Calculated properties

compound	space group	functional	remark	result
tetragonal Co$_4$BaSe$_4$	I4/m	r²SCAN	-	total magnetic moment 0.00 μB per formula unit
hexagonal FeZr$_6$Te$_2$	P$\bar{6}$2m	r²SCAN	the magnetic order is undecided	net magnetic moment 1.32 μB per formula unit
monoclinic CuCaAs$_2$O$_7$	P2$_1$/c	r²SCAN	-	total magnetic moment per formula unit 0.00 μB
orthorhombic Al$_5$W$_3$B	Cmcm	r²SCAN	-	total magnetic moment 0.00 μB per formula unit
Li4VH4	I4/m	optB88-vdW	not the ground state	magnetic moment 3.00 μB per formula unit
cubic In$_3$Hg$_2$	I$\bar{4}$3d	r²SCAN	-	net moment per formula unit 0.00 μB
tetragonal MnCeSi	P4/nmm	r²SCAN	-	magnetic moment 0.00 μB/formula unit
tetragonal Be$_4$CsP$_3$	P4/mmm	r2SCAN+rVV10	-	total magnetic moment 0.00 μB per formula unit
cubic CaSe$_2$	Pa$\bar{3}$	r²SCAN	-	net moment per formula unit 0.00 μB
monoclinic Ag$_3$CsS$_2$	C2/m	r²SCAN	-	net moment 0.00 μB/formula unit
monoclinic MgCuGe$_3$N$_5$	P2$_1$/c	r²SCAN	-	net magnetic moment 0.00 μB per formula unit
MnFe2PtNi2	P2/m	AM05	another spin order may be lower	total magnetic moment per formula unit 9.84 μB
TiCrRh2	Fm-3m	r²SCAN	-	net magnetic moment 4.10 μB/formula unit
monoclinic Al$_4$W	Cm	r²SCAN	-	net moment 0.00 μB/formula unit
hexagonal Sn$_2$Pt$_4$HfLu	P6$_3$/mmc	r²SCAN	-	net moment per formula unit 0.00 μB
monoclinic Cr$_2$BaO$_4$	P2$_1$/m	r2SCAN+U	-	total magnetic moment per formula unit 0.00 μB
VPt6Al	P4/mmm	r²SCAN	-	total spin moment 0.00 μB per formula unit
CdTh5Se4	Cmcm	r2SCAN+rVV10	-	total spin moment 0.00 μB per formula unit
hexagonal NbSeS	P6$_3$mc	DFT-LDA	-	total spin moment 0.00 μB/formula unit
triclinic Hf$_7$Cr$_8$MnF$_{48}$	P$\bar{1}$	r2SCAN+U	the magnetic order is undecided	magnetic moment per formula unit 35.00 μB
tetragonal Bi$_2$Sc$_3$Te	I4/mmm	r²SCAN	-	magnetic moment per formula unit 0.00 μB
trigonal GeSi$_2$O$_6$	P3$_2$12	r²SCAN	-	net magnetic moment 0.00 μB/formula unit
orthorhombic VMo$_3$Te$_8$	Pmm2	r²SCAN	another spin order may be lower	total magnetic moment per formula unit 0.90 μB
monoclinic Bi$_2$CaO$_4$	C2/c	r²SCAN	-	magnetic moment per formula unit 0.00 μB
trigonal SrSiTeO$_6$	P312	r2SCAN+rVV10	-	magnetic moment 0.00 μB per formula unit
orthorhombic SnTi$_3$O$_8$	Immm	HSE	-	total magnetic moment 0.00 μB per formula unit
Tl2Au2SiS4	Ibam	r²SCAN	-	net moment per formula unit 0.00 μB
tetragonal Fe$_2$MgB$_2$	I4/mmm	GGA-PBEsol	not the ground state	net magnetic moment 2.29 μB/formula unit
C40 tantalum disilicide	-	RPBE	-	magnetic moment 0.00 μB/formula unit
tetragonal molybdenum nitride trichloride (MoNCl$_3$)	I4/m	GGA-PBE	-	magnetic moment 0.00 μB/formula unit
tetragonal Ti$_3$Te$_2$	I4/mmm	r2SCAN+rVV10	-	total spin moment per formula unit 0.00 μB
LiCa4B3N6	Im-3m	r²SCAN	-	net moment per formula unit 0.00 μB